DFT results

| Compound | Space group | Theory | net moment μ_net with unconstrained spin directions [μB per formula unit] |
|---|---|---|---|
| Mn3MgO4 | P-43m, no. 215 | r²SCAN+U, by a search for non-collinear orders | 0.00 |